Within PBEsol+DMFT, the (010) NiRhMg2Sb2 surface in Ibam, #72 (6.2 Å film) is found to have a largest screened d-shell local moment in the paramagnetic phase of 0.170 Bohr magnetons, a maximum equal-time d-shell moment of 1.085 Bohr magnetons and a quasiparticle mass enhancement 1/Z of 1.222.
Within PBEsol+DMFT, TiWO4 in I41md, #109 (+2.4% biaxial strain in the (001) plane) is found to have a largest screened d-shell local moment in the paramagnetic phase of 0.094 Bohr magnetons, a maximum equal-time d-shell moment of 1.227 Bohr magnetons and a quasiparticle mass enhancement 1/Z of 1.043.
Within PBEsol+DMFT, AlNi2PtSc4 in R-3m, #166 is found to have a largest screened d-shell local moment in the paramagnetic phase of 0.103 Bohr magnetons, a maximum equal-time d-shell moment of 1.020 Bohr magnetons and a quasiparticle mass enhancement 1/Z of 1.151.
Ni3PtRu2Mn2 in C2/m, #12 was studied in PBEsol+DMFT, where its largest screened d-shell local moment in the paramagnetic phase equals 3.421 Bohr magnetons and its maximum equal-time d-shell moment equals 3.611 Bohr magnetons.